Computed values

Calculations on Y<sub>6</sub>RuIn<sub>2</sub> [Pmm2, No. 25] with r²SCAN yield an E_above_hull of 34 meV/atom, a cohesive energy per atom of 4.42 eV/atom, a DOS at E<sub>F</sub> of 1.02 per eV per atom, a bare electronic specific heat coefficient γ of 21.60 mJ/(mol K²) and a crystal density of 5.72 g/cm³. With r²SCAN, we obtain for Mg5AuGa4 [P4/mmm] an E_above_hull of 50 meV/atom, a cohesive energy per atom of 2.55 eV/atom, a DOS at E<sub>F</sub> of 0.32 per eV per atom, a bare electronic specific heat coefficient γ of 7.6 mJ/(mol K²), a crystal density of 5.40 g/cm³ and a DFT+SOC formation energy of -0.219 eV/atom. With r2SCAN+rVV10, we obtain for LaMnSb<sub>2</sub> [P4/nmm, No. 129] an E_above_hull of 16 meV/atom, a cohesive energy per atom of 4.18 eV/atom, a DOS at E<sub>F</sub> of 0.24 per eV per atom, a bare electronic specific heat coefficient γ of 2.24 mJ/(mol K²), a crystal density of 6.89 g/cm³ and a DFT+SOC formation energy of -0.865 eV/atom. With r²SCAN, we obtain for Ta<sub>2</sub>MnB<sub>2</sub> [Immm, No. 71] an E_above_hull of 42 meV/atom, a cohesive energy per atom of 6.97 eV/atom, a DOS at E<sub>F</sub> of 0.45 per eV per atom, a bare electronic specific heat coefficient γ of 5.25 mJ/(mol K²), a crystal density of 12.87 g/cm³ and a DFT+SOC formation energy of -0.668 eV/atom.